1. Zr8CuCd (P4/mmm): PET-MAD, harmonic (on a structure that the potential relaxed and DFT didn't) upper-to-lower edge frequency ratio of the lowest phonon band gap (machine-learning potential, 1 if no gap) 1, MLIP zero-point energy E_ZPE 22.5 meV atom⁻¹, vibrational contribution to the entropy at T = 298 K (ML potential) 403 J/(mol K), MLIP harmonic CV(298 K) 242 J/(mol K)
2. Cs2NaSbSe4 (I-42m): a learned potential, harmonic, on a structure that the potential relaxed and DFT didn't upper-to-lower edge frequency ratio of the lowest phonon band gap (machine-learning potential, 1 if no gap) 1.05, MLIP zero-point energy E_ZPE 21.1 meV atom⁻¹, vibrational contribution to the entropy at T = 298 K (ML potential) 368.0 J/(mol K)
3. SrCaIBr3 (P21): a learned potential, harmonic, on a structure that the potential relaxed and DFT didn't upper-to-lower edge frequency ratio of the lowest phonon band gap (machine-learning potential, 1 if no gap) 1, MLIP zero-point energy E_ZPE 19.3 meV atom⁻¹, vibrational contribution to the entropy at T = 298 K (ML potential) 273.6 J/(mol K)
4. CuBe2InTe4 (I-42m): PET-OMAD, harmonic (on a structure that the potential relaxed and DFT didn't) upper-to-lower edge frequency ratio of the lowest phonon band gap (machine-learning potential, 1 if no gap) 1.04, MLIP zero-point energy E_ZPE 35.4 meV atom⁻¹, vibrational contribution to the entropy at T = 298 K (ML potential) 281.6 J/(mol K), MLIP harmonic CV(298 K) 181.6 J/(mol K)
5. LiAuBi (F-43m): PET-MAD, harmonic (on a structure that the potential relaxed and DFT didn't) upper-to-lower edge frequency ratio of the lowest phonon band gap (machine-learning potential, 1 if no gap) 2.08, MLIP zero-point energy E_ZPE 25.8 meV atom⁻¹, vibrational contribution to the entropy at T = 298 K (ML potential) 125.7 J/(mol K), MLIP harmonic CV(298 K) 71.1 J/(mol K)
6. LiBF4 (Pmn21): a learned potential, harmonic, on a structure that the potential relaxed and DFT didn't upper-to-lower edge frequency ratio of the lowest phonon band gap (machine-learning potential, 1 if no gap) 1.23, MLIP zero-point energy E_ZPE 84.0 meV atom⁻¹, vibrational contribution to the entropy at T = 298 K (ML potential) 113.4 J/(mol K)
7. K2NaI3O9 (P3c1), element: K: a learned potential, harmonic, on a structure that the potential relaxed and DFT didn't upper-to-lower edge frequency ratio of the lowest phonon band gap (machine-learning potential, 1 if no gap) 1.52, MLIP zero-point energy E_ZPE 55.9 meV atom⁻¹, vibrational contribution to the entropy at T = 298 K (ML potential) 418 J/(mol K), centroid of the K partial VDOS from a machine-learned force field (MLFF) 118 cm⁻¹
8. Sr3AsCl3 (Pm-3m), element: Sr: a learned potential, harmonic, on a structure that the potential relaxed and DFT didn't upper-to-lower edge frequency ratio of the lowest phonon band gap (machine-learning potential, 1 if no gap) 1.06, MLIP zero-point energy E_ZPE 23.1 meV atom⁻¹, vibrational contribution to the entropy at T = 298 K (ML potential) 284.2 J/(mol K), centroid of the Sr partial VDOS from a machine-learned force field (MLFF) 114 cm⁻¹, rms displacement of Sr along one axis at 298 K from a machine-learned potential 0.108 Å
9. LiAlSiO4 (I-4): a learned potential, harmonic, on a structure that the potential relaxed and DFT didn't upper-to-lower edge frequency ratio of the lowest phonon band gap (machine-learning potential, 1 if no gap) 1.01, MLIP zero-point energy E_ZPE 95.3 meV atom⁻¹, vibrational contribution to the entropy at T = 298 K (ML potential) 91.7 J/(mol K); vs experimental value: LiAlSiO4 (eucryptite): standard entropy = 103.8 J/(mol K) (298.15 K)
10. ordered Sr0.5Ca0.5TiO3 (Pmc21): a learned potential, harmonic, on a structure that the potential relaxed and DFT didn't upper-to-lower edge frequency ratio of the lowest phonon band gap (machine-learning potential, 1 if no gap) 1.21, MLIP zero-point energy E_ZPE 64.3 meV atom⁻¹, vibrational contribution to the entropy at T = 298 K (ML potential) 97.5 J/(mol K)
11. LaPt4Au (Cmmm), element: La: PET-MAD, harmonic (on a structure that the potential relaxed and DFT didn't) upper-to-lower edge frequency ratio of the lowest phonon band gap (machine-learning potential, 1 if no gap) 1, MLIP zero-point energy E_ZPE 18.9 meV atom⁻¹, vibrational contribution to the entropy at T = 298 K (ML potential) 276.6 J/(mol K), MLIP harmonic CV(298 K) 145.8 J/(mol K), centroid of the La partial VDOS from a machine-learned force field (MLFF) 83 cm⁻¹, rms displacement of La along one axis at 298 K from a machine-learned potential 0.106 Å
12. Mg4Hg3Pb (Im-3m), element: Hg: PET-OMAD, harmonic (on a structure that the potential relaxed and DFT didn't) upper-to-lower edge frequency ratio of the lowest phonon band gap (machine-learning potential, 1 if no gap) 1.6, MLIP zero-point energy E_ZPE 19.1 meV atom⁻¹, vibrational contribution to the entropy at T = 298 K (ML potential) 391.2 J/(mol K), MLIP harmonic CV(298 K) 194.4 J/(mol K), centroid of the Hg partial VDOS from a machine-learned force field (MLFF) 46 cm⁻¹, rms displacement of Hg along one axis at 298 K from a machine-learned potential 0.175 Å
13. GeSi2O6 (I-42m): PET-MAD, harmonic (on a structure that the potential relaxed and DFT didn't) upper-to-lower edge frequency ratio of the lowest phonon band gap (machine-learning potential, 1 if no gap) 1.05, MLIP zero-point energy E_ZPE 94.8 meV atom⁻¹, vibrational contribution to the entropy at T = 298 K (ML potential) 144.0 J/(mol K), MLIP harmonic CV(298 K) 142.2 J/(mol K)
14. LiVH4 (P4/mmm), element: H: PET-OMat, harmonic, on a structure that the potential relaxed and DFT didn't upper-to-lower edge frequency ratio of the lowest phonon band gap (machine-learning potential, 1 if no gap) 1.25, MLIP zero-point energy E_ZPE 149.2 meV atom⁻¹, vibrational contribution to the entropy at T = 298 K (ML potential) 55.2 J/(mol K), centroid of the H partial VDOS from a machine-learned force field (MLFF) 1074 cm⁻¹, mean force constant ⟨F⟩ of hydrogen calculated with a machine-learning interatomic potential 72 N/m, rms displacement of H along one axis at 0 K from a machine-learned potential 0.1314 Å
15. RbLiMgI4 (I-4), element: Li: a learned potential, harmonic, on a structure that the potential relaxed and DFT didn't upper-to-lower edge frequency ratio of the lowest phonon band gap (machine-learning potential, 1 if no gap) 1.21, MLIP zero-point energy E_ZPE 21.2 meV atom⁻¹, vibrational contribution to the entropy at T = 298 K (ML potential) 340.9 J/(mol K), centroid of the Li partial VDOS from a machine-learned force field (MLFF) 238 cm⁻¹, rms displacement of Li along one axis at 298 K from a machine-learned potential 0.232 Å
16. Ba3Ho2O6 (R-3c): a learned potential, harmonic, on a structure that the potential relaxed and DFT didn't upper-to-lower edge frequency ratio of the lowest phonon band gap (machine-learning potential, 1 if no gap) 1.07, MLIP zero-point energy E_ZPE 43.0 meV atom⁻¹, vibrational contribution to the entropy at T = 298 K (ML potential) 321 J/(mol K)
17. ordered CsAgLaBr0.5Cl4.5 (C2), element: Ag: PET-MAD, harmonic (on a structure that the potential relaxed and DFT didn't) upper-to-lower edge frequency ratio of the lowest phonon band gap (machine-learning potential, 1 if no gap) 1, MLIP zero-point energy E_ZPE 21.0 meV atom⁻¹, vibrational contribution to the entropy at T = 298 K (ML potential) 362.4 J/(mol K), MLIP harmonic CV(298 K) 193.6 J/(mol K), centroid of the Ag partial VDOS from a machine-learned force field (MLFF) 54 cm⁻¹, rms displacement of Ag along one axis at 298 K from a machine-learned potential 0.271 Å
18. Na3PO4 (R3c): a learned potential, harmonic, on a structure that the potential relaxed and DFT didn't upper-to-lower edge frequency ratio of the lowest phonon band gap (machine-learning potential, 1 if no gap) 1.33, MLIP zero-point energy E_ZPE 74.6 meV atom⁻¹, vibrational contribution to the entropy at T = 298 K (ML potential) 163.2 J/(mol K); vs experimental value: Na3PO4 (tetragonal, P-421c): standard entropy = 174 J/(mol K) (298 K)
19. Li2ZnIn2S5 (P-1), element: Zn: PET-MAD, harmonic (on a structure that the potential relaxed and DFT didn't) upper-to-lower edge frequency ratio of the lowest phonon band gap (machine-learning potential, 1 if no gap) 1, MLIP zero-point energy E_ZPE 33.3 meV atom⁻¹, vibrational contribution to the entropy at T = 298 K (ML potential) 325 J/(mol K), MLIP harmonic CV(298 K) 232 J/(mol K), centroid of the Zn partial VDOS from a machine-learned force field (MLFF) 96 cm⁻¹
20. Li3PdHF2 (R3m): a learned potential, harmonic, on a structure that the potential relaxed and DFT didn't upper-to-lower edge frequency ratio of the lowest phonon band gap (machine-learning potential, 1 if no gap) 1.06, MLIP zero-point energy E_ZPE 70.2 meV atom⁻¹, vibrational contribution to the entropy at T = 298 K (ML potential) 137.2 J/(mol K)
21. Lu2SnTe4 (C2/c): PET-MAD, harmonic, on a structure that the potential relaxed and DFT didn't upper-to-lower edge frequency ratio of the lowest phonon band gap (machine-learning potential, 1 if no gap) 1, MLIP zero-point energy E_ZPE 16.9 meV atom⁻¹, vibrational contribution to the entropy at T = 298 K (ML potential) 336.0 J/(mol K)
22. Li2TlPb (Fm-3m): PET-MAD, harmonic, on a structure that the potential relaxed and DFT didn't upper-to-lower edge frequency ratio of the lowest phonon band gap (machine-learning potential, 1 if no gap) 3.54, MLIP zero-point energy E_ZPE 28.0 meV atom⁻¹, vibrational contribution to the entropy at T = 298 K (ML potential) 170.8 J/(mol K)
23. Li3Al3Se4S2 (Pna21): a learned potential, harmonic, on a structure that the potential relaxed and DFT didn't upper-to-lower edge frequency ratio of the lowest phonon band gap (machine-learning potential, 1 if no gap) 1.11, MLIP zero-point energy E_ZPE 47.5 meV atom⁻¹, vibrational contribution to the entropy at T = 298 K (ML potential) 317 J/(mol K)
24. K2WSe4 (Pnma), element: K: a learned potential, harmonic, on a structure that the potential relaxed and DFT didn't upper-to-lower edge frequency ratio of the lowest phonon band gap (machine-learning potential, 1 if no gap) 1.1, MLIP zero-point energy E_ZPE 23.2 meV atom⁻¹, vibrational contribution to the entropy at T = 298 K (ML potential) 315.0 J/(mol K), centroid of the K partial VDOS from a machine-learned force field (MLFF) 93 cm⁻¹, rms displacement of K along one axis at 298 K from a machine-learned potential 0.190 Å
25. BaSrSnO4 (C2/m): a learned potential, harmonic, on a structure that the potential relaxed and DFT didn't upper-to-lower edge frequency ratio of the lowest phonon band gap (machine-learning potential, 1 if no gap) 1.05, MLIP zero-point energy E_ZPE 52.2 meV atom⁻¹, vibrational contribution to the entropy at T = 298 K (ML potential) 179.9 J/(mol K)
26. Cs2PtPo2 (Immm): PET-MAD, harmonic (on a structure that the potential relaxed and DFT didn't) upper-to-lower edge frequency ratio of the lowest phonon band gap (machine-learning potential, 1 if no gap) 1.08, MLIP zero-point energy E_ZPE 13.1 meV atom⁻¹, vibrational contribution to the entropy at T = 298 K (ML potential) 274.0 J/(mol K), MLIP harmonic CV(298 K) 123.5 J/(mol K)
27. Rh3Te4 (C2/m), element: Te: a learned potential, harmonic, on a structure that the potential relaxed and DFT didn't upper-to-lower edge frequency ratio of the lowest phonon band gap (machine-learning potential, 1 if no gap) 1, MLIP zero-point energy E_ZPE 29.6 meV atom⁻¹, vibrational contribution to the entropy at T = 298 K (ML potential) 241.5 J/(mol K), centroid of the Te partial VDOS from a machine-learned force field (MLFF) 149 cm⁻¹, rms displacement of Te along one axis at 298 K from a machine-learned potential 0.073 Å
28. SrCoTe2O6 (P21): PET-OMat, harmonic, on a structure that the potential relaxed and DFT didn't upper-to-lower edge frequency ratio of the lowest phonon band gap (machine-learning potential, 1 if no gap) 1.29, MLIP zero-point energy E_ZPE 53.5 meV atom⁻¹, vibrational contribution to the entropy at T = 298 K (ML potential) 259 J/(mol K)
29. ZrTa2H6 (I4/mmm), element: H: a learned potential, harmonic, on a structure that the potential relaxed and DFT didn't upper-to-lower edge frequency ratio of the lowest phonon band gap (machine-learning potential, 1 if no gap) 4.78, MLIP zero-point energy E_ZPE 167.8 meV atom⁻¹, vibrational contribution to the entropy at T = 298 K (ML potential) 113.4 J/(mol K), centroid of the H partial VDOS from a machine-learned force field (MLFF) 1281 cm⁻¹, rms displacement of H along one axis at 298 K from a machine-learned potential 0.127 Å
30. TiGeSb (P4/nmm): a learned potential, harmonic, on a structure that the potential relaxed and DFT didn't upper-to-lower edge frequency ratio of the lowest phonon band gap (machine-learning potential, 1 if no gap) 1.06, MLIP zero-point energy E_ZPE 32.4 meV atom⁻¹, vibrational contribution to the entropy at T = 298 K (ML potential) 95.4 J/(mol K)
31. Ti4N5 (I4/m): a learned potential, harmonic, on a structure that the potential relaxed and DFT didn't upper-to-lower edge frequency ratio of the lowest phonon band gap (machine-learning potential, 1 if no gap) 1, MLIP zero-point energy E_ZPE 77.0 meV atom⁻¹, vibrational contribution to the entropy at T = 298 K (ML potential) 130.5 J/(mol K)
32. HfMoH3 (P4/nmm), element: H: PET-OMat, harmonic (on a structure that the potential relaxed and DFT didn't) upper-to-lower edge frequency ratio of the lowest phonon band gap (machine-learning potential, 1 if no gap) 4.62, MLIP zero-point energy E_ZPE 144.4 meV atom⁻¹, vibrational contribution to the entropy at T = 298 K (ML potential) 74.5 J/(mol K), MLIP harmonic CV(298 K) 56.0 J/(mol K), centroid of the H partial VDOS from a machine-learned force field (MLFF) 1196 cm⁻¹, rms displacement of H along one axis at 298 K from a machine-learned potential 0.131 Å